DFT results

| crystal | space group | theory | result |
|---|---|---|---|
| NaNi₄Sb₁₂ | Im3̄ | DFT-r2SCAN | volume of the unit cell (34 atoms) 789.6 Å³; volume per atom 23.22 Å³ |
| SnGeSSe | Pmc21 | r2SCAN+rVV10 | unit cell volume (8 atoms) 192.6 Å³ |
| CoP (cobalt monophosphide) | Pnma | OFR2 | unit cell volume 89.84 Å³; number of formula units Z 4 |
| V₂FePd₆ | Fmmm | DFT-r2SCAN | unit cell volume 518.4 Å³; number of formula units Z 4 |